DFT results

## Nb2Mn3Pd (P63/mmc)
DFT (r2SCAN) results
average DOS within approximately ±0.4 eV of the Fermi level: 0.884 states/eV per atom

## CaLa2Zn (P4/mmm), neutral La-on-Ca antisite, 32 atoms/cell
DFT (r2SCAN) results
average DOS within approximately ±0.4 eV of the Fermi level: 1.150 states/eV per atom

## Ca3SeSi2C (Cmmm)
HISS results
average DOS within approximately ±0.4 eV of the Fermi level: 0.126 states/eV per atom
highest zone-center phonon frequency of the computed cell: 1081 cm^-1

## Mg2Ga5 (I4/mmm)
DFT (PBEsol) results
average DOS within approximately ±0.4 eV of the Fermi level: 0.268 states/eV per atom

## Sr2Cu4GeP3 (P-4m2), As-for-P substitution (4-fold site), substitution level 1/12
DFT-LDA results
average DOS within approximately ±0.4 eV of the Fermi level: 0.299 states/eV per atom

## Ni6CuAgGa4 (I4/mmm), +2% (100) biaxial strain
hybrid DFT (HSE06) results
average DOS within approximately ±0.4 eV of the Fermi level: 0.331 states/eV per atom
ΔE vs. the undeformed cell: 7.460 meV/atom
⟨σ_∥⟩ (tension positive): 4.528 GPa

## Hf3Zr3Fe8In2 (Cm)
r2SCAN+rVV10 results
average DOS within approximately ±0.4 eV of the Fermi level: 0.902 states/eV per atom

## ordered PtSe1.2Te0.8 (P3m1), [11-20] axis strained uniaxially by +1.5%
rVV10 results
average DOS within approximately ±0.4 eV of the Fermi level: 0.369 states/eV per atom
ΔE vs. the undeformed cell: 1.706 meV/atom
uniaxial stress (tension positive): 1.565 GPa

## molybdenum monoboride (MoB) (Pnma)
DFT-LDA results
average DOS within approximately ±0.4 eV of the Fermi level: 0.547 states/eV per atom

## Y2AlFeI2 (Cm)
GAM results
average DOS within approximately ±0.4 eV of the Fermi level: 0.780 states/eV per atom
degree of spin polarisation around E_F: -40.58 %
largest single-site spin moment (m_max): 2.307 Bohr magnetons

## Bi2Te3-type In2Te3 (R-3m), Mg substituting for In, 1 in 14
HSE06+D3(BJ) results
average DOS within approximately ±0.4 eV of the Fermi level: 0.214 states/eV per atom

## MoPt (Pmma)
hybrid DFT (HSE06) results
average DOS within approximately ±0.4 eV of the Fermi level: 0.438 states/eV per atom